DFT results

Bi2Se3 (space group C2/m), selenium interstitial, under the most favorable growth conditions for the defect; r2SCAN+rVV10 with HSE06 band edges (remark: further charges may be stable); formation energy with Fermi level in mid gap 1.27 eV
Ca(SCN)2 (space group C2/c); r2SCAN; calculated least direct gap slope with log volume 0.74 eV; hydrostatic bulk modulus 30.0 GPa
MgHg3Te4 (space group P-43m), fluorine substitutional on tellurium, under the most favorable growth conditions for the defect; r2SCAN+rVV10 with HSE06 band edges; formation energy with Fermi level at valence band top (charge +1) 1.53 eV; formation energy with Fermi level at valence band top (charge 0) 2.29 eV; formation energy with Fermi level at valence band top (charge -1) 3.11 eV
Tl2CuBrCl3 (space group Cmmm); r2SCAN+U+rVV10; formation energy -0.90 eV per atom
orthorhombic LiInSe2, nickel substitutional on lithium; r2SCAN+rVV10 with HSE06 band edges (remark: further charges may be stable); zero phonon line (hole capture at charge 0) 1.44 eV; relaxation energy (hole capture at charge 0) 0.22 eV; mean phonon energy (hole capture at charge 0) 22 meV; lower bound on the Huang Rhys factor (hole capture at charge 0) 10.0; classical barrier to nonradiative capture (hole capture at charge 0) 1.68 eV; emission peak if radiative (hole capture at charge 0) 1.22 eV
NiHf8Te6 (space group Pmmn); r2SCAN; calculated band gap with spin-orbit coupling 0.00 eV
KNaHgTe2 (space group I-4m2), neutral vacant potassium site, 25-atom cell, μi = μi(pure element); HSE06 (remark: doubtful: it includes the strain energy of another functional's geometry); formation energy 3.11 eV
Y2NiSi (space group Amm2); r2SCAN; electrons per atom (filled shells, Y 4d) 2.1; band centre from the Fermi level (filled shells, Y 4d) -1.82 eV; electrons per atom (filled shells, Ni 3d) 8.9; band centre from the Fermi level (filled shells, Ni 3d) -1.78 eV; electrons per atom (filled shells, Si 3p) 3.3; band centre from the Fermi level (filled shells, Si 3p) -2.30 eV
Gd3NCl6 (space group P-1); r2SCAN; electrons per atom (filled shells, Cl 3p) 5.4; band centre from the valence band top (filled shells, Cl 3p) -2.43 eV
Ba2ErO3Cl (space group P4/nmm), spin-unpolarized; r2SCAN (remark: 4f levels left out); calculated band gap 3.91 eV
Mg3ZnSe2Te2 (space group Pmm2); MS-B86bl (remark: doubtful); hole mass (harmonic mean over directions) 0.445 m_e
Ge2B2O5 (space group P1), at 300 K; r2SCAN; cubic forces at classical thermal displacements percent of harmonic 12; four phonon percent of heat carrying phonons scattering 11; tunnelling percent of conductivity 13
β-(Al0.25Ga0.75)2O3–β-(Al0.375Ga0.625)2O3 heterointerface, pseudomorphic on β-Ga2O3(001); a dielectric-dependent hybrid+SOC; electron barrier from the first layer into the second 0.230 eV; calculated first layer's gap 5.39 eV; calculated second layer's gap 5.71 eV
Ca3SiO5 (space group P6_3mc); r2SCAN shifted to the HSE06 gap; refractive index at long wavelengths 1.71; electronic permittivity 2.93; refractive index at 589 nm 1.73; birefringence at long wavelengths 0.003; birefringence at 589 nm 0.003; Abbe number 52; vs expt.: Ca3SiO5 (alite): refractive index = 1.718 (at 589 nm); Ca3SiO5 (phase not stated): size of the birefringence = 0.009
CoNi4Si10 (space group C2/m), -1% strain applied along the [001] axis; r2SCAN; density of states within about 0.4 eV of the Fermi level 0.197 states/eV per atom; energy relative to the unstrained cell 1.275 meV/atom; uniaxial stress, positive in tension -3.130 GPa
InP (100)/Ru2Si interface; r2SCAN; interface energy 0.59 J/m²